First-principles data

Formula  Symmetry  Case  Theory  Remark  Result  experimental value
YRh$_2$Sn  I4/mmm  +3% shear deformation between [110] and [001]  PBEsol  -  near-Fermi-level density of states (DOS, window half-width ≈ 0.2 eV) 0.378 states/eV per atom; average Fermi velocity 5.527 10⁵ m/s; strain energy per atom 3.521 meV per atom; tangential stress 2.111 GPa  -
CaCdSe2  P4/mmm  -  MS2  -  near-Fermi-level density of states (DOS, window half-width ≈ 0.2 eV) 0.122 states/eV per atom  -
HfCuGa2  P4/mmm  on the lattice of TaCuGa2  BLYP  -  near-Fermi-level density of states (DOS, window half-width ≈ 0.2 eV) 0.324 states/eV per atom; average Fermi velocity 6.732 10⁵ m/s  -
MoRuCo  Amm2  (001) plane strained biaxially by -1%  MGGAC  -  near-Fermi-level density of states (DOS, window half-width ≈ 0.2 eV) 0.864 states/eV per atom  -
Ti6FeGa2  P-62m  -  r2SCAN  -  near-Fermi-level density of states (DOS, window half-width ≈ 0.2 eV) 1.143 states/eV per atom  -
CaZrCo$_2$  P4/mmm  -  r2SCAN  doubtful  near-Fermi-level density of states (DOS, window half-width ≈ 0.2 eV) 0.619 states/eV per atom; average Fermi velocity 3.931 10⁵ m/s  -
LaAlO  P4/nmm  (001) plane strained biaxially by +2%  LDA  -  near-Fermi-level density of states (DOS, window half-width ≈ 0.2 eV) 0.559 states/eV per atom  -
Ni$_7$Ag  Fmm2  -  mBEEF  -  near-Fermi-level density of states (DOS, window half-width ≈ 0.2 eV) 0.680 states/eV per atom; spin polarization near the Fermi level -59.60 %; maximum site-projected spin moment 0.826 μ_B  -
AgAuNiSn  P3m1  P = 10 GPa  PBEsol  -  near-Fermi-level density of states (DOS, window half-width ≈ 0.2 eV) 0.385 states/eV per atom  -
Mg$_2$SnHg$_2$S$_5$  R3m  -  r2SCAN  -  near-Fermi-level density of states (DOS, window half-width ≈ 0.2 eV) 0.145 states/eV per atom  -
LaCoGa$_5$  P4/mmm  -  PBEsol  -  near-Fermi-level density of states (DOS, window half-width ≈ 0.2 eV) 0.344 states/eV per atom  -
tetragonal germanium arsenide  -  -  r2SCAN  -  near-Fermi-level density of states (DOS, window half-width ≈ 0.2 eV) 0.228 states/eV per atom; average Fermi velocity 14.45 10⁵ m/s; direction-averaged ω$_p$ 7.908 eV; intraband plasma frequency ω$_p$ (E ∥ ab) 9.484 eV; Drude plasma energy ħω_p along the c axis 2.776 eV; mean ρ$_0$ × λ over crystal directions 11.89 10⁻¹⁶ Ω m²  -
Sn$_2$TaZrO$_6$  R3m  -  PBEsol  -  near-Fermi-level density of states (DOS, window half-width ≈ 0.2 eV) 0.476 states/eV per atom  -
Sn$_3$CdS$_4$  Pm$\bar{3}$m  -  r2SCAN  -  near-Fermi-level density of states (DOS, window half-width ≈ 0.2 eV) 0.130 states/eV per atom  -
SrGaSi  P$\bar{6}$m2  (11$\bar{2}$0) face, thickness t = 16.6 Å  r²SCAN+rVV10  -  near-Fermi-level density of states (DOS, window half-width ≈ 0.2 eV) 0.312 states/eV per atom  -
tetragonal URu2Si2  I4/mmm  -  HISS  not the ground state  near-Fermi-level density of states (DOS, window half-width ≈ 0.2 eV) 0.304 states/eV per atom; spin polarization near the Fermi level 3.02 %; maximum site-projected spin moment 1.980 μ_B  ordered moment 0.03 μB (for U, low temperature ordered moment)